First-principles data

Within r2SCAN+rVV10, Sr4Sb2Te [I-42d, #122] is found to have an average volume per atom of 35.1 Å3/atom.

Within r2SCAN+rVV10, a cubic ZnS(100)/cubic LaN(100) junction is found to have a W_sep of 1.48 J m⁻², a minimum interfacial distance of 1.96 angstrom and an interface dipole potential step ΔV of 1.91 eV.